| compound | space group | method | bulk elastic modulus [GPa] |
|---|---|---|---|
| Pa₂Si₂O₉ | Pmmn, orthorhombic | r2SCAN meta-GGA | 111 |
| Ba₆SrMg₅ | Immm, orthorhombic | r2SCAN meta-GGA | 15 |